DFT results

Compound & Symmetry & Theory & Result \\
\hline
Y4Ag3F18 & I-43m & r²SCAN & unit-cell volume 603.5 Å³; number of atoms in the cell 50 \\
Ni$_{9}$MnTi$_{6}$O$_{24}$ & R3 & r2SCANh & unit-cell volume (hexagonal axes, Z = 3) 1171 Å³ \\
Hf$_{4}$Zr$_{3}$Ti$_{3}$CuRh & R3m & GGA-PBEsol & unit-cell volume (hexagonal axes, 36 atoms) 681.6 Å³ \\
Zn2AuGaSe4 & Amm2 & vdW-DF-C09 & unit-cell volume 393.1 Å³; number of formula units Z 2 \\